Simulation summary

At the r2SCAN level, rhombohedral MgCrN2 [R-3m] shows a total magnetization of 2.0 μB per formula unit.
At the r2SCAN+rVV10 level, NiAs-type nickel(II) telluride shows a total magnetic moment of 0.00 μB per formula unit.
At the HSE06 level, trigonal SrAlAsS [P3m1] shows a net moment of 0.00 μB/formula unit.
According to MS1, monoclinic Mg2VO3 [C2/m] has a total magnetic moment per formula unit of 0.00 μB.
According to r2SCAN+rVV10, Al3NbO6 [P63/mmc] has a total spin moment of 0.00 μB per formula unit.
According to r2SCAN, orthorhombic MgMnSeTe [Pmm2] has a net magnetic moment of 0.00 μB/formula unit.
According to r2SCAN, hexagonal CsHf3SnBi4 [P6/mmm] has a magnetic moment of 0.00 μB/formula unit.
According to PBEsol, orthorhombic manganese sesquioxide [Cmcm] (remark: other calculations of this phase find no net moment) has a magnetic moment of 7.56 μB/formula unit.
According to r2SCAN, trigonal barium cadmium niobate [P-3m1] has a net moment of 0.00 μB/formula unit.
According to HSE06, cubic KCo2F6 [F-43m] has a total magnetic moment per formula unit of 0.00 μB.
According to r2SCAN, Sr3ZrO5 [C2] has a total magnetic moment of 0.00 μB per formula unit.
According to optB88-vdW, orthorhombic PbFeO(BO3) [Pnma] (remark: in its own antiferromagnetic order) has a net magnetisation per formula unit of 0.00 μB.
At the r2SCAN level, cubic Cr6Ni16Si7 [Fm-3m] shows a net moment of 8.25 μB/formula unit.
At the r2SCAN+U level, Li2NiTiO4 [I-4m2] shows a magnetic moment of 0.00 μB/formula unit.
At the r2SCAN level, tetragonal CeAlGeO [P4/nmm] shows a magnetic moment per formula unit of 0.95 μB.
At the r2SCAN level, monoclinic Ag6In [C2/m] shows a net moment of 0.00 μB/formula unit.
According to optB86b-vdW, InI [Cmcm] has a magnetic moment per formula unit of 0.00 μB.
According to r2SCAN, Fe5CoGe6 [P2/m] has a net magnetic moment of 0.00 μB per formula unit.
According to HSE06, Rb2KCrF6 [Fm-3m] has a net magnetisation per formula unit of 3.0 μB.
According to HSE06, rhombohedral Mg4ZnSe5 [R3m] has a total magnetization of 0.00 μB per formula unit.
At the r2SCAN level, PdAu2Fe4 [Cmmm] (remark: another spin order may be lower) shows a magnetic moment of 12.06 μB per formula unit.
At the r2SCAN+D4 level, hexagonal Hf2N3H2 [P6_3/mmc] (remark: the magnetic order is undecided) shows a magnetic moment of 0.54 μB/formula unit.
At the r2SCAN+rVV10 level, tetragonal Th5O8Te2 [I4/mmm] shows a net moment of 0.00 μB/formula unit.
At the r2SCAN+U level, orthorhombic CrMoO6 [Imm2] shows a net magnetisation per formula unit of 0.00 μB.
At the HSE06 level, orthorhombic sodium metasilicate [Cmc2_1] shows a total spin moment per formula unit of 0.00 μB.
At the r2SCAN level, orthorhombic magnesium germanium phosphide [Pca2_1] shows a total magnetization of 0.00 μB per formula unit.
At the r2SCAN+U+rVV10 level, monoclinic V2O4F [C2/m] shows a net moment of 0.00 μB/formula unit.
At the LDA level, orthorhombic cesium tetrafluoromanganate(II) [Fmmm] shows a magnetic moment per formula unit of 0.00 μB.
At the r2SCAN level, CaBe3O4 [P-62c] shows a total magnetic moment per formula unit of 0.00 μB.
According to r2SCAN+rVV10, monoclinic TiSn2As4 [P2_1/m] has a total magnetic moment of 0.00 μB per formula unit.
According to r2SCAN, Sr3Ni4As4 [C2/m] has a magnetic moment of 0.00 μB per formula unit.
At the LDA level, orthorhombic Mo2TiVO8 [Pmmm] (remark: another spin order may be lower) shows a total magnetic moment of 1.99 μB per formula unit.